DFT results

r²SCAN gives HfMo3Fe8 (space group P3m1) a principal component of the electric field gradient at the hafnium site of 1.44 ×10²¹ V/m², a Hf quadrupolar asymmetry parameter ηQ of 0.00, a magnitude of the Hf quadrupole coupling constant of 117 MHz and a max. NQR freq. (Hf) of 25.2 MHz.